## NiMnSrP2 (No. 119)
DFT (r2SCAN) results
NN Mn–P separation: 2.30 angstrom
NN Ni–P separation: 2.30 angstrom
NN Sr–P separation: 3.25 angstrom

## trirutile Cr2TeO6
r²SCAN+U results
NN Te–O separation: 1.93 angstrom
NN Cr–O separation: 1.97 angstrom

## NpMg3O6 (No. 148)
DFT (r2SCAN) results
NN Mg–O separation: 2.02 angstrom
NN Np–O separation: 2.05 angstrom

## La2PS (No. 123)
r²SCAN+rVV10 results
NN La–P separation: 2.97 angstrom
NN La–S separation: 2.97 angstrom